Calculated properties

When orthorhombic K₃SbS₄ is calculated with r²SCAN+rVV10, the convex hull distance ΔE_hull is 0.0 meV atom⁻¹, the energy of cohesion is 3.31 eV/atom, the ρ is 2.69 g/cc and the formation energy with SOC is -1.076 eV/atom. We ran r2SCAN on Lu₂HgS₄ in Fd3̄m, no. 227 and found that its convex hull distance ΔE_hull is 0.0 meV atom⁻¹, its energy of cohesion is 4.73 eV/atom, its ρ is 6.63 g/cc and its formation energy with SOC is -1.735 eV/atom. We ran r²SCAN+U on Ba2MnSnO6 in Fm-3m and found that its convex hull distance ΔE_hull is 71 meV atom⁻¹, its ρ is 6.97 g/cc and its formation energy with SOC is -2.472 eV/atom. We ran r2SCAN on Na₂(OH)I in P2₁/m, no. 11 and found that its convex hull distance ΔE_hull is 11 meV atom⁻¹, its energy of cohesion is 3.16 eV/atom, its ρ is 3.27 g/cc and its formation energy with SOC is -1.440 eV/atom. We ran r²SCAN+rVV10 on Sc₂PuCl₆ in C2/m, no. 12 and found that its convex hull distance ΔE_hull is 58 meV atom⁻¹, its energy of cohesion is 4.48 eV/atom, its ρ is 4.16 g/cc and its formation energy with SOC is -2.240 eV/atom. When C₈H₁₀O₄ in P1̄, no. 2 is calculated with r²SCAN+rVV10, the convex hull distance ΔE_hull is 158 meV atom⁻¹, the energy of cohesion is 4.84 eV/atom and the ρ is 1.50 g/cc. When Cs2AgICl4 in Imma is calculated with r²SCAN+rVV10, the convex hull distance ΔE_hull is 155 meV atom⁻¹, the energy of cohesion is 2.74 eV/atom, the ρ is 3.62 g/cc and the formation energy with SOC is -1.318 eV/atom. When CsFe₂PdCl₈ in C2/m, no. 12 is calculated with r²SCAN+U+rVV10, the convex hull distance ΔE_hull is 99 meV atom⁻¹ and the ρ is 3.11 g/cc. We ran r2SCAN on Sr₃MgTa₂O₉ in P3̄m1, no. 164 and found that its convex hull distance ΔE_hull is 10 meV atom⁻¹, its energy of cohesion is 6.55 eV/atom, its ρ is 6.84 g/cc and its formation energy with SOC is -3.306 eV/atom. When Ta(O₂)F₅ in Imm2, no. 44 is calculated with r²SCAN+rVV10, the convex hull distance ΔE_hull is 80 meV atom⁻¹, the energy of cohesion is 4.86 eV/atom, the ρ is 4.22 g/cc and the formation energy with SOC is -2.551 eV/atom. We ran r²SCAN+rVV10 on KBrCl in C2/m, no. 12 and found that its convex hull distance ΔE_hull is 16 meV atom⁻¹, its energy of cohesion is 2.76 eV/atom and its ρ is 2.61 g/cc. We ran r2SCAN on RbH₄Cl in Pmmn, no. 59 and found that its convex hull distance ΔE_hull is 31 meV atom⁻¹, its energy of cohesion is 2.61 eV/atom and its ρ is 2.01 g/cc. When MgFeP2O7 in P-1 is calculated with r²SCAN+U, the convex hull distance ΔE_hull is 31 meV atom⁻¹ and the ρ is 3.32 g/cc. We ran r²SCAN+U+rVV10 on Na2LiCrBr6 in R3 and found that its convex hull distance ΔE_hull is 34 meV atom⁻¹ and its ρ is 3.59 g/cc. When Pa2IBr8 in C2/m is calculated with r²SCAN+rVV10, the convex hull distance ΔE_hull is 80 meV atom⁻¹, the energy of cohesion is 3.94 eV/atom, the ρ is 4.57 g/cc and the formation energy with SOC is -1.490 eV/atom. When Li2InPaBr8 in P2/m is calculated with r²SCAN+rVV10, the convex hull distance ΔE_hull is 100 meV atom⁻¹, the energy of cohesion is 3.47 eV/atom, the ρ is 4.24 g/cc and the formation energy with SOC is -1.424 eV/atom.